First-principles data

## C8H18N12 (space group P-1)
r2SCAN+rVV10 results
DOS effective mass md* of the conduction band: 21 m_0
conduction band effective density of states Nc at 300 K: 2.5e+21 cm⁻³
E_CB2 − E_CB1: 0.25 eV
hole density-of-states effective mass: 16 m_0
300 K effective density of valence-band states NV: 1.6e+21 cm⁻³
energy spacing of the two uppermost valence bands: 0.08 eV

## K2PmScSe4 (space group P2/m)
r2SCAN+rVV10 results
DOS effective mass md* of the conduction band: 0.95 m_0
conduction band effective density of states Nc at 300 K: 2.3e+19 cm⁻³
E_CB2 − E_CB1: 0.07 eV
hole effective mass mh*: 0.66 m_0
hole density-of-states effective mass: 1.1 m_0
300 K effective density of valence-band states NV: 2.9e+19 cm⁻³

## CaY2Se2S2 (space group P2/m)
r2SCAN+rVV10 results
DOS effective mass md* of the conduction band: 0.77 m_0
conduction band effective density of states Nc at 300 K: 1.7e+19 cm⁻³
E_CB2 − E_CB1: 0.38 eV
hole effective mass mh*: 1.1 m_0
hole density-of-states effective mass: 2.1 m_0
300 K effective density of valence-band states NV: 7.9e+19 cm⁻³

## GdBiO3 (space group Cm)
r2SCAN meta-GGA results
DOS effective mass md* of the conduction band: 1.1 m_0
conduction band effective density of states Nc at 300 K: 2.9e+19 cm⁻³
ΔE to next CB (same spin): 0.15 eV
hole effective mass mh*: 3.7 m_0
hole density-of-states effective mass: 7.7 m_0
300 K effective density of valence-band states NV: 5.4e+20 cm⁻³

## CeTcH4 (space group Ama2)
r2SCAN meta-GGA results
DOS effective mass md* of the conduction band: 5.2 m_0
conduction band effective density of states Nc at 300 K: 3e+20 cm⁻³
ΔE to next CB (same spin): 0.02 eV
hole effective mass mh*: 24 m_0
hole density-of-states effective mass: 19 m_0
300 K effective density of valence-band states NV: 2e+21 cm⁻³

## GeSi15 (space group P1)
r2SCAN meta-GGA results
DOS effective mass md* of the conduction band: 1.0 m_0
conduction band effective density of states Nc at 300 K: 2.5e+19 cm⁻³
E_CB2 − E_CB1: 0.05 eV
hole effective mass mh*: 0.32 m_0
hole density-of-states effective mass: 1.1 m_0
300 K effective density of valence-band states NV: 2.9e+19 cm⁻³

## RaSrBiI (space group R3m)
r2SCAN+rVV10 results
DOS effective mass md* of the conduction band: 1.0 m_0
conduction band effective density of states Nc at 300 K: 2.5e+19 cm⁻³
E_CB2 − E_CB1: 1.49 eV
hole effective mass mh*: 2.0 m_0
hole density-of-states effective mass: 3.1 m_0
300 K effective density of valence-band states NV: 1.4e+20 cm⁻³

## Ca2InRuO6 (space group P21/c)
r2SCAN meta-GGA results
DOS effective mass md* of the conduction band: 1.7 m_0
conduction band effective density of states Nc at 300 K: 5.7e+19 cm⁻³
ΔE to next CB (same spin): 0.04 eV
hole effective mass mh*: 2.7 m_0
hole density-of-states effective mass: 2.5 m_0
300 K effective density of valence-band states NV: 1e+20 cm⁻³

## FeMo2Se4 (space group P-1)
r2SCAN meta-GGA results
DOS effective mass md* of the conduction band: 0.88 m_0
conduction band effective density of states Nc at 300 K: 2.1e+19 cm⁻³
E_CB2 − E_CB1: 0.33 eV
hole effective mass mh*: 0.58 m_0
hole density-of-states effective mass: 0.69 m_0
300 K effective density of valence-band states NV: 1.4e+19 cm⁻³

## CsNaBe2F6 (space group C2/c)
r2SCAN meta-GGA results
DOS effective mass md* of the conduction band: 0.55 m_0
conduction band effective density of states Nc at 300 K: 1e+19 cm⁻³
E_CB2 − E_CB1: 1.85 eV
hole effective mass mh*: 3.7 m_0
hole density-of-states effective mass: 5.7 m_0
300 K effective density of valence-band states NV: 3.4e+20 cm⁻³

## Sr3InP3 (space group Pnma)
r2SCAN+rVV10 results
DOS effective mass md* of the conduction band: 0.61 m_0
conduction band effective density of states Nc at 300 K: 1.2e+19 cm⁻³
E_CB2 − E_CB1: 0.00 eV
hole effective mass mh*: 0.63 m_0
hole density-of-states effective mass: 0.83 m_0
300 K effective density of valence-band states NV: 1.9e+19 cm⁻³

## Tl3La2YS6 (space group C2/m)
r2SCAN+rVV10 results
DOS effective mass md* of the conduction band: 1.9 m_0
conduction band effective density of states Nc at 300 K: 6.5e+19 cm⁻³
E_CB2 − E_CB1: 0.10 eV
hole effective mass mh*: 0.42 m_0
hole density-of-states effective mass: 0.44 m_0
300 K effective density of valence-band states NV: 7.3e+18 cm⁻³

## SrNiUSe3 (space group Cmcm)
r2SCAN meta-GGA results
DOS effective mass md* of the conduction band: 6.6 m_0
conduction band effective density of states Nc at 300 K: 4.3e+20 cm⁻³
ΔE to next CB (same spin): 0.00 eV
spin splitting between the conduction band edges: 0.48 eV
hole effective mass mh*: 2.2 m_0
hole density-of-states effective mass: 2.2 m_0

## Ra2CrTaO6 (space group Fm-3m)
r2SCAN+U results
DOS effective mass md* of the conduction band: 2.1 m_0
conduction band effective density of states Nc at 300 K: 7.7e+19 cm⁻³
ΔE to next CB (same spin): 0.06 eV
hole effective mass mh*: 3.8 m_0
hole density-of-states effective mass: 4.6 m_0
300 K effective density of valence-band states NV: 2.5e+20 cm⁻³

## C14H14Cl2FeN3O3 (space group P-1)
r2SCAN+rVV10 results
DOS effective mass md* of the conduction band: 14 m_0
conduction band effective density of states Nc at 300 K: 1.4e+21 cm⁻³
ΔE to next CB (same spin): 0.14 eV
hole density-of-states effective mass: 20 m_0
300 K effective density of valence-band states NV: 2.2e+21 cm⁻³
E(VB) − E(VB−1) in the spin channel of the valence-band maximum: 0.32 eV

## PdC10N2H10I2 (space group C2/m)
r2SCAN+rVV10 results
DOS effective mass md* of the conduction band: 5.1 m_0
conduction band effective density of states Nc at 300 K: 2.9e+20 cm⁻³
E_CB2 − E_CB1: 0.52 eV
hole effective mass mh*: 4.3 m_0
hole density-of-states effective mass: 8.1 m_0
300 K effective density of valence-band states NV: 5.7e+20 cm⁻³

## Cs2Au2TiTe4 (space group C222)
r2SCAN+rVV10 results
DOS effective mass md* of the conduction band: 0.74 m_0
conduction band effective density of states Nc at 300 K: 1.6e+19 cm⁻³
E_CB2 − E_CB1: 0.53 eV
hole effective mass mh*: 0.54 m_0
hole density-of-states effective mass: 1.6 m_0
300 K effective density of valence-band states NV: 5e+19 cm⁻³

## RbEu2I5 (space group P21/c)
r2SCAN+rVV10 results
DOS effective mass md* of the conduction band: 0.85 m_0
conduction band effective density of states Nc at 300 K: 2e+19 cm⁻³
ΔE to next CB (same spin): 0.03 eV
spin splitting between the conduction band edges: 0.43 eV
hole density-of-states effective mass: 36 m_0
300 K effective density of valence-band states NV: 5.4e+21 cm⁻³

## Tl4SnSe4 (space group P21/c)
r2SCAN+rVV10 results
DOS effective mass md* of the conduction band: 1.5 m_0
conduction band effective density of states Nc at 300 K: 4.4e+19 cm⁻³
E_CB2 − E_CB1: 0.00 eV
hole effective mass mh*: 1.2 m_0
hole density-of-states effective mass: 2.9 m_0
300 K effective density of valence-band states NV: 1.2e+20 cm⁻³

## TlHgGaF6 (space group P312)
r2SCAN meta-GGA results
DOS effective mass md* of the conduction band: 0.75 m_0
conduction band effective density of states Nc at 300 K: 1.6e+19 cm⁻³
E_CB2 − E_CB1: 3.82 eV
hole effective mass mh*: 1.6 m_0
hole density-of-states effective mass: 2.4 m_0
300 K effective density of valence-band states NV: 9.3e+19 cm⁻³

## LaCo3Cr4O12 (space group Im-3)
r2SCAN+U results
DOS effective mass md* of the conduction band: 24 m_0
conduction band effective density of states Nc at 300 K: 3e+21 cm⁻³
ΔE to next CB (same spin): 0.00 eV
hole effective mass mh*: 3.0 m_0
hole density-of-states effective mass: 5.9 m_0
300 K effective density of valence-band states NV: 3.6e+20 cm⁻³

## cubic perovskite neodymium aluminum oxide (space group Pm-3m)
r2SCAN meta-GGA results
DOS effective mass md* of the conduction band: 0.66 m_0
conduction band effective density of states Nc at 300 K: 1.4e+19 cm⁻³
E_CB2 − E_CB1: 0.00 eV
hole effective mass mh*: 1.5 m_0
hole density-of-states effective mass: 3.0 m_0
300 K effective density of valence-band states NV: 1.3e+20 cm⁻³

## CsTlRuBr6 (space group P312)
r2SCAN+rVV10 results
DOS effective mass md* of the conduction band: 4.4 m_0
conduction band effective density of states Nc at 300 K: 2.3e+20 cm⁻³
E_CB2 − E_CB1: 1.28 eV
hole effective mass mh*: 7.8 m_0
hole density-of-states effective mass: 15 m_0
300 K effective density of valence-band states NV: 1.5e+21 cm⁻³

## Rb2CaP4O12 (space group I-4)
r2SCAN meta-GGA results
DOS effective mass md* of the conduction band: 0.53 m_0
conduction band effective density of states Nc at 300 K: 9.7e+18 cm⁻³
E_CB2 − E_CB1: 1.46 eV
hole effective mass mh*: 19 m_0
hole density-of-states effective mass: 16 m_0
300 K effective density of valence-band states NV: 1.7e+21 cm⁻³